1. HfTiIr (No. 74): PBEsol formation energy per atom -0.78 eV per atom
2. Au5Sn4(001) surface (No. 87), 6.1 Å film: PBEsol average nearest-neighbor distance 2.683 Å, distance between the top and bottom atomic planes of the slab 4.857 Å, closest atom–atom distance 2.619 Å